First-principles data

At the r2SCAN+U+rVV10 level, triclinic TlTi2Cl8 (P-1, #2) shows a cell volume per atom of 28.0 Å^3/atom. According to rVV10, monoclinic C8H18N4O6 (P2_1/c, #14) (external pressure of 0.5 GPa) (remark: doubtful) has a harmonic mean of the directional hole effective masses of 7.322 m_0. According to r2SCAN, ZrTi2Rh (Immm) has a zirconium electric field gradient (Vzz) of -3.42 ×10²¹ V/m², an asymmetry parameter of the electric field gradient at Zr of 1, an absolute value of eQV_zz/h at the zirconium nucleus of 14.5 MHz, a maximum zirconium nuclear quadrupole resonance (NQR) frequency of 3.85 MHz, a titanium electric field gradient (Vzz) of -2.18 ×10²¹ V/m² and an asymmetry parameter of the electric field gradient at Ti of 0.88. According to r2SCAN+D3, amorphous Te-Si-Ge (11 at.% Si and 10 at.% Ge, balance Te) (remark: a learned potential made the glass) has a formation energy E_f of 0.066 eV per atom. According to r2SCAN, trigonal Hf3Ta2C4 (P-3m1, #164) has a ΔHf of -0.95 eV per atom. According to r2SCAN, the neutral Va_Rb defect in trigonal Rb2W3O9(TeO3) (P31c, #159) (Wyckoff position 2b at (1/3, 2/3, 0), in the Rb-rich limit) has a ΔEf of 5.61 eV. According to r2SCAN shifted to the HSE06 gap, tetragonal Cu2MgTiSe4 (I-42m, #121) has a computed absorption threshold measured from the band-gap energy of 0.10 eV, an E_onset (direct absorption, α = 10/μm) of 2.26 eV, a 589 nm absorption coefficient due to k-conserving transitions of 4.2 per μm and an ideal solar conversion efficiency of a 0.5 micron thick PV cell without phonon-assisted absorption of 24.6 %. At the r2SCAN level, orthorhombic CaLaNi2 (Amm2, #38) shows an unscreened Drude plasma frequency ħω_p of 3.47 eV, a minimum unscreened plasma energy over polarizations of 2.85 eV, an opaque-surface solar absorptance α_sol of 43 %, a visible transmittance T_vis at a film thickness of 10 nm of 25 % and an average interband ε₂ between 800 and 2500 nm of 32. According to r2SCAN, hexagonal Hf3Zr3FeAl2 (P-62m, #189) has a maximum spin moment within an atomic sphere of 1.35 μB. According to r2SCAN, hexagonal LaPdPt3B (P6/mmm, #191) has a Drude plasma energy ħΩ_p of 3.83 eV, a r.m.s. Fermi speed of 5.53 ×10⁵ m/s, an electrical resistivity times electron MFP of 20.3 ×10⁻¹⁶ Ω m², a minimum unscreened plasma frequency of 2.62 eV, a maximum plasma frequency of 5.51 eV and a figure of merit ρλ along the optimal transport axis of 10.8 ×10⁻¹⁶ Ω m². At the r2SCAN level, tetragonal FeRh9Pt2 (P4/mmm, #123) shows a Fe 3d contribution to N(EF) in states per eV per Fe atom of 0.45, a Rh 4d contribution to N(EF) in states per eV per Rh atom of 1.29 and a Pt 5d contribution to N(EF) in states per eV per Pt atom of 1.05. According to r2SCAN, orthorhombic YbPdGe2 (Immm, #71) has an interband ε2 at 0.5 eV of 76, an interband ε2 at 0.75 eV of 56, an interband ε2 at 1 eV of 31, an interband ε2 at 1.25 eV of 27, an interband ε2 at 1.5 eV of 25 and an interband ε2 at 2 eV of 17. At the r2SCAN+rVV10 level, P6/mmm YB2(10-11) on P-4m2 AlInAs2(112) [zincblende (110)] shows a shortest nearest-neighbour distance across the interface of 2.12 angstrom and an interface dipole of -1.18 eV. At the r2SCAN level, NiAl3 (Pnma) shows an electron-phonon coupling strength of 0.32, a relative contribution of the three lowest phonon branches to λ of 14 %, a SC transition temperature (Tc) of 0.00 K, an anisotropic superconducting transition temperature of 0.00 K, a phonon-enhanced Sommerfeld coefficient of 3.4 mJ/(K² mol of formula units) and an electronic density of states N(EF) for both spin directions of 0.27 per eV per atom. According to r2SCAN+rVV10, orthorhombic Ag3AsS4(010) grown on tetragonal Cs2HgO2(101) has a work per unit area to separate the interface into two free surfaces of 0.221 J m-2, a shortest nearest-neighbour distance across the interface of 3.47 angstrom and an interface dipole of 1.44 eV. At the r2SCAN+rVV10 level, rhombohedral HgCd4S5 (R3m, #160) shows a formation energy relative to the convex hull of 12 meV/atom, an E_coh of 2.81 eV per atom, a ρ of 5.35 g cm⁻³ and a formation enthalpy with spin-orbit coupling of -0.667 eV per atom. In the lab, HgCd4S5 (phase not stated) shows a density of 5.492 g/cm³ (orthorhombic, X-ray density from lattice parameters). According to r2SCAN+U, K2NaUCl6 (P21/c) has a magnetization M of 0.30 Bohr magnetons per atom. According to r2SCAN, tetragonal scandium tantalate (P-42_1m, #113) has a high-frequency dielectric constant of 4.82, a lowest optical phonon frequency at Γ of 121 cm-1, a highest Γ-point phonon frequency including LO–TO splitting of 858 cm-1, an average frequency of the IR-active modes of 216 cm-1 and a minimum eigenvalue of the static dielectric tensor of 30.3. At the rev-vdW-DF2 level, C2GeSi (R3m) (at 4 GPa) shows a density of states within about 0.2 eV of the Fermi energy of 0.254 states/eV per atom. According to r2SCAN, ZrTaMn2 (P4/mmm) has a zirconium electric field gradient (Vzz) of -2.45 ×10²¹ V/m², an asymmetry parameter of the electric field gradient at Zr of 0.00, an absolute value of eQV_zz/h at the zirconium nucleus of 10.4 MHz, a maximum zirconium nuclear quadrupole resonance (NQR) frequency of 3.13 MHz, a tantalum electric field gradient (Vzz) of 2.91 ×10²¹ V/m² and an asymmetry parameter of the electric field gradient at Ta of 0.00. According to r2SCAN shifted to the HSE06 gap, orthorhombic YScSe3 (Pnma, #62) has a refractive index at 589 nm for light polarized along a of 3.20, a n (E ∥ b, λ = 589 nm) of 3.10 and a refractive index nc at 589 nm of 3.08. According to HSE06, monoclinic NaLiV2O6 (C2/c, #15) has a computed Eg^dir of 4.79 eV and a computed energy gap including spin-orbit interaction of 4.72 eV. At the PBEsol level, rhombohedral Sc2YAlO6 (R-3, #148) shows a computed min. direct gap of 4.549 eV. According to PBEsol, rhombohedral Cd5S2SeTe2 (R3m, #160) has a G_VRH of 14.82 GPa, a Young's modulus (Voigt–Reuss–Hill average) of 40.38 GPa, an elastic constant C11 of 69.76 GPa, an elastic constant C12 of 40.79 GPa, an elastic constant C13 of 35.20 GPa and an elastic constant C33 of 78.88 GPa. According to r2SCAN+rVV10, orthorhombic FrEuBr3 (Cmcm, #63) has a conduction-band effective mass along a of 0.36 m_0, an electron effective mass along [010] of 0.88 m_0 and an electron effective mass along c of 2.1 m_0. At the r2SCAN+U level, MnGe2F6 (P21/c) shows a manganese electric field gradient (Vzz) of -1.80 ×10²¹ V/m², an asymmetry parameter of the electric field gradient at Mn of 0.20, an absolute value of eQV_zz/h at the manganese nucleus of 14.4 MHz, a maximum manganese nuclear quadrupole resonance (NQR) frequency of 4.28 MHz, a germanium electric field gradient (Vzz) of -17.3 ×10²¹ V/m² and an asymmetry parameter of the electric field gradient at Ge of 0.09. At the r2SCAN level, rhombohedral Bi6SeO12 (R-3, #148) shows a computed slope of the minimum direct gap vs. ln(V/V0) of 1.99 eV and a hydrostatic bulk modulus of 72.3 GPa. According to PBEsol+DMFT at 600 K with a fixed double counting, hexagonal Zr2Mn3Ni (P6_3/mmc, #194) (double counting: fixed, bands: pbesol, kelvin: 600) has a minimum of the magnetic-ion character at the VBM and at the CBM (DMFT, 0 if gapless or if the gap is set by a wide band) of 0.00 %. According to r2SCAN+rVV10, monoclinic C14H12N2O2 (Pc, #7) has a cell volume per atom of 9.3 Å^3/atom. According to SevenNet-l3i5 (machine-learned potential), Mg3CdZn2O6 (P3m1) has a frequency of the lowest Γ-point optical mode (negative values denote imaginary frequencies) of 45.03 cm-1. According to r2SCAN, a (110) slab of orthorhombic Pt5Ga3 (Cmmm, #65) (top layer Ga, then 2 Pt) has a vacuum work function of 4.18 eV. At the r2SCAN+U level, monoclinic Rb3UCl6 (P2_1/c, #14) shows a magnetization M of 0.30 Bohr magnetons per atom.